Computed values

| Formula | Symmetry | System | Method | Remark | Result |
|---|---|---|---|---|---|
| HoB2 | P6/mmm | - | r2SCAN | - | plasma energy 5.4 eV; root mean square Fermi speed 0.69 ×10⁶ m/s; states of both spins at Fermi level 0.28 per eV per atom; electron phonon coupling lambda 0.43; transport electron phonon coupling 0.48; phonon energy below which half of the transport coupling lies 46 meV |
| CaMg₉Pt₂ | I4₁/amd, #141 | - | r2SCAN | - | permittivity at 633 nm (ε1) -16; permittivity at 633 nm (ε2) 13 |
| C₁₂H₁₁ClN₂O | P2₁, #4 | - | r2SCAN+rVV10 | - | hydrostatic bulk modulus 9.0 GPa |
| Ca₂PdH₆ | I4/mmm, #139 | - | r2SCAN | - | shear modulus 45.6 GPa; Young's modulus 111 GPa; Poisson ratio 0.22; density 3.57 g/cm³; hydrostatic bulk modulus 65.5 GPa; universal anisotropy index 0.18 |
| CsLi₂LaI₆ | R3̄, #148 | - | r2SCAN+SOC | - | valence spin splitting 0.00 meV; valence spin splitting coefficient α 0.00 eV Å; conduction spin splitting 0.00 meV; conduction spin splitting coefficient α 0.00 eV Å |
| Zr2ON2 | Ibca | - | HSE06 | - | calculated least direct gap 2.88 eV |
| Cs₂AcU₃O₁₂ | R3̄m, #166 | - | HSE06 | - | calculated gap of one spin 4.08 eV |
| Rb2PtCl6 | Fm-3m | interstitial Rb | r2SCAN+rVV10 with HSE06 band edges | further charges may be stable | unpaired electrons (charge +1) 0.00; unpaired electrons (charge 0) 1 |
| SbS₂ | P2₁, #4 | - | r2SCAN+rVV10 | - | bulk modulus 20 GPa |
| Sr₂ZnBiAs | Cmc2₁, #36 | - | r2SCAN+rVV10 | - | rms displacement along one axis at 0 K (Sr) 0.046 Å; rms displacement along one axis at 0 K (Zn) 0.051 Å; rms displacement along one axis at 0 K (Bi) 0.036 Å; rms displacement along one axis at 0 K (As) 0.044 Å |
| Ag₂Cr₃TaS₈ | Pmna, #53 | - | r2SCAN | - | hole mass (along b) 0.32 m_e; hole mass (along c) 0.95 m_e; hole mass (along a) 2.3 m_e |
| Co₂Ag₃Al₃ | Cm, #8 | - | PET-OMat-S (machine-learned potential) | - | lowest optical phonon at the zone centre (negative if imaginary) 29.37 cm⁻¹ |
| wurtzite aluminium nitride | P6₃mc, #186 | Be–C defect pair (Be_{Al}–C_{N}) | HSE06 | shallow levels aren't counted | lowest stable charge -2 e |
| YCl₂F | Immm, #71 | - | r2SCAN+rVV10 | - | field gradient Vzz (Y) -8.78 ×10²¹ V/m²; field gradient's asymmetry (Y) 0.64; field gradient Vzz (Cl) -4.63 ×10²¹ V/m²; field gradient's asymmetry (Cl) 0.53; quadrupole coupling size (Cl) 9.15 MHz; highest NQR line (Cl) 4.79 MHz |
| LuAlBr5Cl | P1 | - | r2SCAN+D3(BJ) | - | formation energy -1.91 eV per atom |
| Ca₃Pd₄P₄ | Pmmm, #47 | - | r2SCAN | - | magnetic moment 0.00 μB per atom |
| amorphous alumina with a crystalline niobium carbide metal gate, with 7 O/nm² at the interface | - | - | r2SCAN | a learned potential made the glass; this method failed its lab check | effective work function 4.539 eV |
| CaMgTi₄O₈ | Amm2, #38 | - | r2SCAN | - | formation energy -3.14 eV per atom |
| Ca₈AuBi₅ | I4̄, #82 | - | r2SCAN+rVV10 | - | elastic constant (C16) 0.3 GPa |
| LaSbO₃ | P2₁/m, #11 | - | r2SCAN+rVV10 | - | hole density of states mass 1.9 m_e; effective density of valence states at 300 K 6.4e+19 per cm³; distance to the next valence band 0.81 eV |
| bilayer GeAs₂ | - | - | r2SCAN+rVV10 | this method failed a lab check: normal stiffness | normal stiffness 50.1 GPa/nm |
| BaNiHfS₃ | Cmcm, #63 | - | r2SCAN | - | elastic constant (C11) 167 GPa; elastic constant (C12) 49.2 GPa; elastic constant (C13) 28.8 GPa; elastic constant (C22) 119 GPa; elastic constant (C23) 49.2 GPa; elastic constant (C33) 191 GPa |
| SrAg₂Ga | P6₃/mmc, #194 | - | r2SCAN | - | permittivity at 633 nm (ε1) -5.3; permittivity at 633 nm (ε2) 5.2 |
| LaCeIr2Ga6 | Amm2 | - | PBEsol | - | density of states within about 0.2 eV of the Fermi level 0.957 states/eV per atom |